First-principles data

With PET-OMat-S (machine-learned potential), we obtain for TaCrGaC (P-3m1) a cell volume V of 103.8 Å³ and a number of atoms in the cell of 8.

Calculations on Cu5Sc (P6/mmm, no. 191) with SevenNet-0 (machine-learned potential) yield a unit cell volume of 84.77 Å³, a number of formula units Z of 1 and a volume per atom of 14.13 Å³.

Calculations on AlN2Sc (Pna2_1, no. 33) with DFT (PBEsol) yield a unit cell volume of 190.4 Å³ and a number of formula units Z of 4.

Calculations on rutile VO2 (P42/mnm) with DFT (PBEsol) yield a cell volume (6 atoms) of 57.66 Å³ and a volume per atom of 9.610 Å³.

With r²SCAN+SOC, we obtain for BaCuSe2 (P4/nmm, no. 129) a cell volume V (Z = 2) of 204.9 Å³ and a volume per atom of 25.61 Å³.

Calculations on Zr7Mo (P4/mmm) with r²SCAN+SOC yield a unit-cell volume (8 atoms) of 177.8 Å³.

With PET-OMat-S (machine-learned potential), we obtain for CuHf2Ni5 (Pmm2, no. 25) a volume of the conventional unit cell of 105.1 Å³ and a number of formula units Z of 1.

Calculations on C7NV8W4Zr4 (Fmm2, no. 42) with MACE-MPA-0 (machine-learned potential) yield a cell volume (96 atoms) of 1199 Å³.

With r²SCAN+rVV10, we obtain for Cs2GeICl3 (Pnma) a cell volume V (Z = 4) of 1041 Å³ and a volume per atom of 37.18 Å³.

With SOGGA, we obtain for AgAs4Li3Sr4 (I-42m, no. 121) a unit cell volume (24 atoms) of 548.7 Å³ and a volume per atom of 22.86 Å³.

Calculations on GeSi3 (I-42d, no. 122) with GFN1-xTB (tight binding) yield a cell volume of 360.9 Å³ and a number of formula units Z of 4.

With mBEEF, we obtain for CdMgSb4Si2 (I-4, no. 82) a unit cell volume (16 atoms) of 480.6 Å³.

Calculations on A15 trimolybdenum silicide (Pm-3n, no. 223) with DFT (PBEsol) yield a unit-cell volume (Z = 2) of 114.9 Å³.

Calculations on Al2AsGa2P3 (Pm, no. 6) with PET-OMAD-S (machine-learned potential) yield a cell volume of 167.1 Å³ and a number of formula units Z of 1.

With DFT (PBEsol), we obtain for Sb2SrV (R-3m, no. 166) a unit cell volume (hexagonal axes) of 316.6 Å³ and a number of formula units Z of 3.

With r²SCAN+D3(BJ), we obtain for silicon(IV) sulfide (P4_2/nmc, no. 137) a volume of the conventional unit cell (Z = 2) of 124.2 Å³.

Calculations on Ga2S5Zn2 (P1, no. 1) with r2SCAN meta-GGA yield a cell volume V of 375.5 Å³, a number of formula units Z of 2 and a volume per atom of 20.86 Å³.

With HSE06+D3, we obtain for bcc Ar (Im-3m) a unit cell volume (2 atoms) of 86.79 Å³.

With vdW-DF-cx, we obtain for InMo (Pm-3m, no. 221) a unit cell volume of 35.16 Å³, a number of formula units Z of 1 and a volume per atom of 17.58 Å³.

Calculations on WMoTe4 (Pmma) with r2SCAN meta-GGA yield a cell volume of 324.5 Å³ and a number of formula units Z of 2.

With r²SCAN+D4, we obtain for B10Ba2O17 (P-1, no. 2) a volume of the conventional unit cell of 613.1 Å³ and a number of formula units Z of 2.

With PET-OMat-S (machine-learned potential), we obtain for Bi2Ni3Sn2 (C2/m, no. 12) a conventional cell volume (14 atoms) of 276.1 Å³.

With r²SCAN+rVV10, we obtain for Ra4Te3Se (Cmmm) a unit cell volume of 720.2 Å³ and a number of atoms in the cell of 16.

With r²SCAN+rVV10, we obtain for Ag3Br5 (P-1, no. 2) a unit cell volume (Z = 1) of 213.5 Å³ and a volume per atom of 26.69 Å³.

Calculations on AgCl4H2Rb (I222, no. 23) with PBEsol+D3 yield a unit cell volume of 352.1 Å³ and a number of atoms in the cell of 16.

With r²SCAN+rVV10, we obtain for GeP4Si2 (C2/m, no. 12) a unit cell volume of 595.3 Å³ and a number of atoms in the cell of 28.

With MACE-MPA-0 (machine-learned potential), we obtain for GePd3SnZn3 (Pm, no. 6) a volume of the unit cell of 127.8 Å³, a number of atoms in the cell of 8 and a volume per atom of 15.98 Å³.

With r2SCAN meta-GGA, we obtain for PdTi2V (P4_2/mmc, no. 131) a unit cell volume (8 atoms) of 122.7 Å³ and a volume per atom of 15.34 Å³.

Calculations on MnCo7 (P4/mmm) with MACE-MPA-0 (machine-learned potential) yield a conventional cell volume (Z = 2) of 176.9 Å³.

Calculations on As7V12 (P-6, no. 174) with r2SCAN meta-GGA yield a unit cell volume (19 atoms) of 273.8 Å³.

Calculations on CaGeHRu (P4/nmm, no. 129) with r2SCAN meta-GGA yield a volume of the unit cell (8 atoms) of 133.0 Å³.

Calculations on B1 lithium chloride with PET-OMat-S (machine-learned potential) yield a unit cell volume of 136.0 Å³ and a number of atoms in the cell of 8.